Simulation summary

| compound | symmetry | method | result |
|---|---|---|---|
| RuTaO4 | Cmmm, no. 65 | GGA-PBE | unit-cell volume (Z = 2) 137.2 Å³ |
| RhCu2Al4 | Cmmm | HSE | unit-cell volume 201.2 Å³; number of atoms in the cell 14; volume per atom 14.37 Å³ |